1. CdPbTe2 (#156): SevenNet-l3i5 (machine-learned potential) volume of the unit cell 167.8 Å³, number of atoms in the cell 4
2. Sc2Ti2Se7 (#12): PBEsol cell volume V 581.1 Å³, number of atoms in the cell 22, volume per atom 26.42 Å³
3. Al3BiTe2 (#139): r2SCAN unit cell volume 302.8 Å³, number of atoms in the cell 12
4. Ba2SrCaSe2S2 (#10): r2SCAN cell volume V 246.3 Å³, number of formula units Z 1, volume per atom 30.79 Å³
5. La4In3Sn (#139): r2SCAN unit cell volume 495.2 Å³, number of formula units Z 2
6. GaPO4 (#82): PBEsol volume of the unit cell (12 atoms) 178.6 Å³
7. Mg2Cu (P-3m1): WC volume of the conventional unit cell 110.0 Å³, number of atoms in the cell 6, volume per atom 18.34 Å³
8. CeZnIn (#194): HSE06 (remark: doubtful: the run may have ended in a false, metastable or unconverged electronic or spin state) volume of the unit cell (Z = 2) 144.6 Å³
9. Ti6CO2 (#162): r2SCAN unit-cell volume 111.9 Å³, number of atoms in the cell 9
10. orthorhombic SrSnO3 (#62): PBE volume of the conventional unit cell (20 atoms) 274.6 Å³
11. YGa2Sb (#123): SevenNet-l3i5 (machine-learned potential) volume of the conventional unit cell (4 atoms) 91.04 Å³
12. Mg2In2S3Te2 (P-3m1): HSE06+D3 conventional cell volume (Z = 1) 235.1 Å³
13. Sb3Te7 (P-3m1): r2SCAN+rVV10 unit cell volume 1967 Å³, number of formula units Z 6
14. YAl2N3 (P21/m): r2SCAN unit cell volume 129.5 Å³, number of formula units Z 2
15. ZrNiSi4 (R-3m): PET-OMat-S (machine-learned potential) conventional cell volume (hexagonal axes, Z = 3) 285.8 Å³
16. PrFeSi (#129): PET-OMat-S (machine-learned potential) (remark: doubtful: it relaxed to a cell whose proportions differ from the given one's by over 8%) unit-cell volume (Z = 2) 119.2 Å³
17. Cr7Ge (#166): r2SCAN cell volume V (hexagonal axes, 48 atoms) 625.9 Å³
18. ZrFe4P2H (#31): r2SCAN cell volume V (16 atoms) 182.4 Å³
19. ordered IrAsTe0.5Se0.5 (#4): PET-OMat-S (machine-learned potential) volume of the unit cell (12 atoms) 231.2 Å³
20. Ta5MoN6 (Pmm2): r2SCAN unit cell volume (12 atoms) 128.4 Å³, volume per atom 10.70 Å³
21. HfSiC2 (P63mc): PBEsol unit cell volume (Z = 2) 104.2 Å³
22. ScTaO4 (Cmc21): SevenNet-0 (machine-learned potential) cell volume (Z = 4) 313.2 Å³
23. ZrSeS4 (P2/m): r2SCAN+D3(BJ) volume of the conventional unit cell (6 atoms) 132.5 Å³
24. Y5MgZn4 (#123): r2SCAN volume of the conventional unit cell 236.6 Å³, number of formula units Z 1
25. Zr3Se2 (#139): r2SCAN+rVV10 unit-cell volume (Z = 2) 216.8 Å³, volume per atom 21.68 Å³
26. K4HgP2 (#166): r2SCAN+rVV10 cell volume (hexagonal axes) 734.2 Å³, number of formula units Z 3, volume per atom 34.96 Å³
27. Ti4SiC2 (#63): r2SCAN cell volume V 355.6 Å³, number of atoms in the cell 28
28. Ba3Y4O9 (#167): r2SCAN volume of the unit cell (hexagonal axes, Z = 6) 1634 Å³, volume per atom 17.02 Å³
29. Hf2S2SeTe (#11): PBEsol volume of the conventional unit cell 307.7 Å³, number of formula units Z 2
30. Al2NP (#156): vdW-DF cell volume V 63.23 Å³, number of atoms in the cell 4
31. NaVF3 (R-3c): r2SCAN+U+rVV10 unit cell volume (hexagonal axes) 370.5 Å³, number of atoms in the cell 30
32. Sn4Se5 (#87): r2SCAN unit cell volume (18 atoms) 495.9 Å³